First-principles data

At the r²SCAN+rVV10 with HSE06 band edges level, I-42m Cu2CdSnTe4(103) on C2/m Ga2O3(100) shows a VBO (Cu₂CdSnTe₄ relative to Ga₂O₃) of 3.02 eV and a CBO (Cu₂CdSnTe₄ relative to Ga₂O₃) of -0.631 eV.
At the HSE06+SOC level, CuZrSiAs (P4/nmm, no. 129) shows a Seebeck coefficient at zero doping and T = 600 K of -13 μV/K and a Seebeck coefficient at zero doping and T = 900 K of -17 μV/K.